DFT results

Compound & Symmetry & System & Functional & Result & experiment \\
\hline
rhombohedral In$_{6}$WO$_{12}$ & R$\bar{3}$, rhombohedral & applied [1$\bar{1}$00]–[0001] shear of +3.6% & DFT-PBEsol & computed E$_{g}$^dir 2.063 eV & - \\
tetragonal Ba$_{3}$Sc$_{2}$F$_{12}$ & P4/mbm, tetragonal & 300 K & DFT-r2SCAN & median free path of the heat carriers 13 nm; median group velocity v$_{g}$ of the heat carriers 2.2 km/s; thermal-conductivity-weighted median phonon lifetime 5.4 ps & - \\
rhombohedral SnGe$_{3}$O$_{6}$ & R3, rhombohedral & external pressure of 0.5 GPa & optB88-vdW & wavenumber of the lowest-lying optical phonon at the Brillouin zone centre (negative if imaginary) 125.7 cm^-1 & - \\
lanthanum iron oxide perovskite & Pnma, orthorhombic & - & r2SCAN+U & ρ$_{calc}$ 6.60 g/cm³; energy above the lowest-energy combination of other phases -80 meV atom⁻¹ & density = 6.63 g/cm³ (orthorhombic) \\